* CsBrF2 (space group P63/mmc, hexagonal): r²SCAN+D3(BJ) ε(0) 5.2
* Rb2Sr2NpS6 (space group C2/m, monoclinic): r²SCAN+rVV10 average QTAIM charge of Rb 0.82 e, average QTAIM charge of Sr 1.52 e, average QTAIM charge of Np 2.05 e, average QTAIM charge of S -1.12 e
* ScHfN2 (space group P4/mmm, tetragonal): PBEsol+SOC electron-phonon resistivity at 300 K 9.3 uOhm cm
* SrCoZn2Ga (space group P4/mmm): DFT-r2SCAN ρλ figure of merit along the worst transport axis 44.7 ×10⁻¹⁶ Ω m²